When hexagonal intermetallic HfCu2 in P6/mmm is calculated with DFT (LDA), the lowest Γ-point phonon frequency excluding acoustic modes (imaginary reported as negative) is 115.7 cm⁻¹. We ran SevenNet-0 (machine-learned potential) on trigonal rubidium cesium zinc phosphide (RbCsZn2P2) in P-3m1 and found that its lowest Γ-point phonon frequency excluding acoustic modes (imaginary reported as negative) is 43.22 cm⁻¹. We ran DFT-PBEsol on cubic antiperovskite Sr3GeO (remark: doubtful) and found that its lowest Γ-point phonon frequency excluding acoustic modes (imaginary reported as negative) is 69.24 cm⁻¹. When tetragonal barium scandium tantalum oxide (Ba2ScTaO6) in P4/mmm is calculated with SevenNet-0 (machine-learned potential), the lowest Γ-point phonon frequency excluding acoustic modes (imaginary reported as negative) is -97.68 cm⁻¹.